Calculated properties

compound	space group	functional	result
trigonal LiSrScF6	P312	r2SCAN meta-GGA	unit-cell volume 126.7 Å³; number of atoms in the cell 9
tetragonal Sc3Sn4B	I-4m2	r2SCAN meta-GGA	unit cell volume (Z = 2) 366.4 Å³